DFT results

Q: What does DFT-r2SCAN give for AuAgLaGe₂ (#119)?
A: The Fermi-level density of states g(EF) in the presence of SOC is 0.26 per eV per atom.

Task: estimate the DFT-r2SCAN result for Pt₂Sc₆O (#14).
Answer: Fermi-level density of states g(EF) in the presence of SOC 0.31 per eV per atom and SOC-corrected cohesive energy 5.52 eV atom⁻¹

Q: What does DFT-r2SCAN give for Ti4VIr5 (Pmmm)?
A: The Fermi-level density of states g(EF) in the presence of SOC is 0.57 per eV per atom and the SOC-corrected cohesive energy is 6.37 eV atom⁻¹.

Q: What does DFT-r2SCAN give for Sn₅PdCa₃ (#189)?
A: The Fermi-level density of states g(EF) in the presence of SOC is 0.37 per eV per atom.

Task: estimate the DFT-r2SCAN result for MoFe2Pt5 (Pbam).
Answer: Fermi-level density of states g(EF) in the presence of SOC 0.62 per eV per atom

Q: What does r²SCAN+rVV10 give for Sc₄GeTe₄ (#12)?
A: The Fermi-level density of states g(EF) in the presence of SOC is 0.12 per eV per atom.

Task: estimate the DFT-r2SCAN result for MgIrIn (P42/mmc).
Answer: Fermi-level density of states g(EF) in the presence of SOC 0.33 per eV per atom

Q: What does DFT-r2SCAN give for NbTa₃ (#63)?
A: The Fermi-level density of states g(EF) in the presence of SOC is 1.34 per eV per atom and the SOC-corrected cohesive energy is 7.23 eV atom⁻¹.

Task: estimate the DFT-r2SCAN result for AlTa₂ZrC₂ (#194).
Answer: Fermi-level density of states g(EF) in the presence of SOC 0.23 per eV per atom and SOC-corrected cohesive energy 7.32 eV atom⁻¹

Task: estimate the DFT-r2SCAN result for Ga₄CuIr₂Sr (#166).
Answer: Fermi-level density of states g(EF) in the presence of SOC 0.52 per eV per atom

Task: estimate the DFT-r2SCAN result for TaNb3Se2 (C2/m).
Answer: Fermi-level density of states g(EF) in the presence of SOC 0.49 per eV per atom

Task: estimate the DFT-r2SCAN result for Sn₆Rh₂Ni (#14).
Answer: Fermi-level density of states g(EF) in the presence of SOC 0.36 per eV per atom

Q: What does DFT-r2SCAN give for SnCu₄Ca₂Sb₃ (#115)?
A: The Fermi-level density of states g(EF) in the presence of SOC is 0.28 per eV per atom.

Q: What does DFT-r2SCAN give for W₆SrS₈ (#148)?
A: The Fermi-level density of states g(EF) in the presence of SOC is 0.45 per eV per atom.

Task: estimate the DFT-r2SCAN result for La4PtIn (F-43m).
Answer: Fermi-level density of states g(EF) in the presence of SOC 0.98 per eV per atom

Task: estimate the r²SCAN+rVV10 result for Ag₃SbTe₄ (#31).
Answer: Fermi-level density of states g(EF) in the presence of SOC 0.05 per eV per atom

Q: What does DFT-r2SCAN give for Zr3AuAl3Ge2 (P-62m)?
A: The Fermi-level density of states g(EF) in the presence of SOC is 0.38 per eV per atom.

Task: estimate the DFT-r2SCAN result for Zn₉Pt₂Sr₃ (#71).
Answer: Fermi-level density of states g(EF) in the presence of SOC 0.39 per eV per atom

Task: estimate the DFT-r2SCAN result for AuPd₅P₂ (#71).
Answer: Fermi-level density of states g(EF) in the presence of SOC 0.40 per eV per atom

Q: What does r²SCAN+U give for Sr2NiReO6 (I4/m)?
A: The Fermi-level density of states g(EF) in the presence of SOC is 0.33 per eV per atom.

Task: estimate the DFT-r2SCAN result for YbAu2In (Fm-3m).
Answer: Fermi-level density of states g(EF) in the presence of SOC 1.22 per eV per atom

Q: What does r²SCAN+rVV10 give for SnSbTe₃ (#11)?
A: The Fermi-level density of states g(EF) in the presence of SOC is 0.48 per eV per atom.

Q: What does DFT-r2SCAN give for PtRh₄B₂ (#46)?
A: The Fermi-level density of states g(EF) in the presence of SOC is 0.95 per eV per atom and the SOC-corrected cohesive energy is 5.71 eV atom⁻¹.

Task: estimate the DFT-r2SCAN result for Ir₃La₄ (#12).
Answer: Fermi-level density of states g(EF) in the presence of SOC 0.62 per eV per atom and SOC-corrected cohesive energy 5.64 eV atom⁻¹

Task: estimate the DFT-r2SCAN result for Cu₂Mg₂SbAs (#6).
Answer: Fermi-level density of states g(EF) in the presence of SOC 0.07 per eV per atom

Task: estimate the DFT-r2SCAN result for BiPd₁₂Y₃ (#123).
Answer: Fermi-level density of states g(EF) in the presence of SOC 0.32 per eV per atom

Q: What does DFT-r2SCAN give for Zn₃Pt₄MgBa₂ (#115)?
A: The Fermi-level density of states g(EF) in the presence of SOC is 0.29 per eV per atom.

Q: What does r²SCAN+rVV10 give for Ca3SnCl2 (Immm)?
A: The Fermi-level density of states g(EF) in the presence of SOC is 0.05 per eV per atom.

Task: estimate the DFT-r2SCAN result for Pt₂Pd₃Fe (#11).
Answer: Fermi-level density of states g(EF) in the presence of SOC 0.80 per eV per atom

Task: estimate the r²SCAN+rVV10 result for TaCr₂Te₆ (#12).
Answer: Fermi-level density of states g(EF) in the presence of SOC 0.29 per eV per atom

Task: estimate the r²SCAN+rVV10 result for Sn₄SbTe₂Se (#10).
Answer: Fermi-level density of states g(EF) in the presence of SOC 0.42 per eV per atom

Task: estimate the DFT-r2SCAN result for BiAu₂Pd (#59).
Answer: Fermi-level density of states g(EF) in the presence of SOC 0.32 per eV per atom